Simulation summary

Mn6Ge2P (P-62m, No. 189), spins ferromagnetic
functional: PBEsol+SOC
electronic density of states near the Fermi level (within about 0.2 eV): 0.787 states/eV per atom
highest spin magnetic moment among all atomic sites: 2.636 Bohr magnetons
maximum absolute local orbital moment: 0.020 Bohr magnetons

GaGe (Cmc21, No. 36)
functional: HSE
electronic density of states near the Fermi level (within about 0.2 eV): 0.112 states/eV per atom

B5N3As2 (Imm2, No. 44), on the lattice of B5N3P2
functional: PBEsol+SOC
electronic density of states near the Fermi level (within about 0.2 eV): 0.040 states/eV per atom

AlMo5 (Cmmm, No. 65), +0.75% biaxial strain in the (010) plane
functional: r²SCAN
electronic density of states near the Fermi level (within about 0.2 eV): 0.795 states/eV per atom
strain energy per atom: 1.785 meV atom⁻¹
average in-plane stress (tensile positive): 2.604 GPa

Ti5Co (P4/mmm)
functional: AM05
electronic density of states near the Fermi level (within about 0.2 eV): 1.248 states/eV per atom
highest spin magnetic moment among all atomic sites: 0.000 Bohr magnetons

Hf4AsSnN2 (P-6m2, No. 187), on the lattice of Hf4AuSnN2
functional: r2SCAN+rVV10
electronic density of states near the Fermi level (within about 0.2 eV): 0.371 states/eV per atom

Hg2SnS2Te (I4/mmm, No. 139), at 1.5 GPa
functional: EV93
electronic density of states near the Fermi level (within about 0.2 eV): 0.261 states/eV per atom

MgPtZn (Amm2, No. 38)
functional: r2SCAN+SOC
electronic density of states near the Fermi level (within about 0.2 eV): 0.261 states/eV per atom

VZnCd2Pb3 (C2/m, No. 12), on the lattice of VZnCd2Ga3
functional: HSE
electronic density of states near the Fermi level (within about 0.2 eV): 0.371 states/eV per atom
spin polarization around the Fermi energy: 29.44 %
highest spin magnetic moment among all atomic sites: 2.301 Bohr magnetons

AlCoMoNi (Pmmm, No. 47)
functional: DFT-LDA
electronic density of states near the Fermi level (within about 0.2 eV): 1.377 states/eV per atom
mean carrier speed at the Fermi energy: 2.198 10⁵ m/s
spin polarization around the Fermi energy: 10.25 %
highest spin magnetic moment among all atomic sites: 0.403 Bohr magnetons

Ti3VC2N2 (Cmmm, No. 65)
functional: AM05
electronic density of states near the Fermi level (within about 0.2 eV): 0.441 states/eV per atom

Zr2PdNiCu2In2 (P-4m2, No. 115)
functional: optPBE-vdW
electronic density of states near the Fermi level (within about 0.2 eV): 0.443 states/eV per atom